Calculated properties

When antiperovskite Ti3AlN(100)/α-SrBr2(001) is calculated with r2SCAN+rVV10 with HSE06 band edges (remark: this method failed a lab check: a barrier's change between two metals on one substrate), the n-type Schottky barrier height is 1.72 eV and the p-type Schottky barrier height is 3.79 eV.
We ran r2SCAN with hybrid band edges on a Si channel with an amorphous Sc0.9Al0.1O1.5 dielectric (remark: a learned potential made the glass; this method failed its lab check) and found that its ΔE_c (Sc0.9Al0.1O1.5 relative to Si) is 1.549 eV and its ΔE_v (Si relative to Sc0.9Al0.1O1.5) is 3.294 eV.
When TiSi2 on top of AlSb(110) is calculated with r2SCAN with HSE06 band edges (remark: this method failed a lab check: a barrier's change between two contacts on one III–V crystal; this method failed a lab check: a barrier's change between two nitrides or other such compounds on Si or Ge), the n-type Schottky barrier height is 0.94 eV and the p-type Schottky barrier height is 0.63 eV.
We ran r2SCAN with HSE06 band edges on Ba on top of AlSb(001) (remark: this method failed a lab check: a barrier's change between two contacts on one III–V crystal; this method failed a lab check: a barrier's change between two nitrides or other such compounds on Si or Ge) and found that its n-type Schottky barrier height is 0.553 eV and its p-type Schottky barrier height is 1.02 eV.
When rock-salt ErAs(100)/zinc-blende ZnTe(100) is calculated with r2SCAN+rVV10 with HSE06 band edges (remark: this method failed a lab check: a barrier's change between two metals on one substrate; 4f levels left out), the n-type Schottky barrier height is 1.56 eV and the p-type Schottky barrier height is 0.48 eV.
We ran r2SCAN+rVV10 with HSE06 band edges on hexagonal Re(10-10)/rhombohedral CuAlO2(01-12) (remark: this method failed a lab check: a barrier's change between two metals on one substrate) and found that its n-type Schottky barrier height is 1.55 eV and its p-type Schottky barrier height is 1.94 eV.
When YSi on AlGaN2(0001) is calculated with r2SCAN with HSE06 band edges (remark: this method failed its lab check), the n-type Schottky barrier height is -0.47 eV and the p-type Schottky barrier height is 4.65 eV.
We ran r2SCAN with HSE06 band edges on MnSi on top of Ge(100) (remark: this method failed a lab check: a barrier's change between two contacts on one III–V crystal; this method failed a lab check: a barrier's change between two nitrides or other such compounds on Si or Ge) and found that its n-type Schottky barrier height is 0.51 eV and its p-type Schottky barrier height is 0.14 eV.
When Gd3Si5 on top of 4H-SiC(000-1) is calculated with r2SCAN with HSE06 band edges (remark: this method failed its lab check; 4f levels left out), the n-type Schottky barrier height is 2.32 eV and the p-type Schottky barrier height is 0.82 eV.
We ran r2SCAN+rVV10 with HSE06 band edges on fcc Ag(100)/orthorhombic LaOS(201) (remark: this method failed a lab check: a barrier's change between two metals on one substrate) and found that its n-type Schottky barrier height is 1.26 eV and its p-type Schottky barrier height is 1.26 eV.
We ran r2SCAN with hybrid band edges on a 4H-SiC channel with an amorphous Tm0.9Ba0.1O1.45 dielectric (remark: a learned potential made the glass; this method failed a lab check: barrier for electrons; 4f levels left out) and found that its ΔE_c (Tm0.9Ba0.1O1.45 relative to 4H-SiC) is 0.057 eV.
When tetragonal Mo2B(211)/cubic GeTe(100) is calculated with r2SCAN+rVV10 with HSE06 band edges (remark: this method failed a lab check: a barrier's change between two metals on one substrate), the n-type Schottky barrier height is 0.273 eV and the p-type Schottky barrier height is 0.00874 eV.
When fcc Pt(111)/β-Mg2V2O7(001) is calculated with r2SCAN+rVV10 with HSE06 band edges (remark: this method failed a lab check: a barrier's change between two metals on one substrate), the n-type Schottky barrier height is 0.733 eV and the p-type Schottky barrier height is 3.49 eV.
When tetragonal Nb4O5(101)/monoclinic GeS2(001) is calculated with r2SCAN+rVV10 with HSE06 band edges (remark: this method failed a lab check: a barrier's change between two metals on one substrate), the n-type Schottky barrier height is 1.42 eV and the p-type Schottky barrier height is 2.04 eV.
When ErGa2 on top of GaN(10-10) is calculated with r2SCAN with HSE06 band edges (remark: this method failed its lab check; 4f levels left out), the n-type Schottky barrier height is 0.52 eV and the p-type Schottky barrier height is 2.63 eV.
When Fm-3m Pt(111) on R-3m RbLaO2(10-14), fit 3 is calculated with r2SCAN+rVV10 with HSE06 band edges (remark: this method failed a lab check: a barrier's change between two metals on one substrate), the n-type Schottky barrier height is 3.15 eV and the p-type Schottky barrier height is 1.59 eV.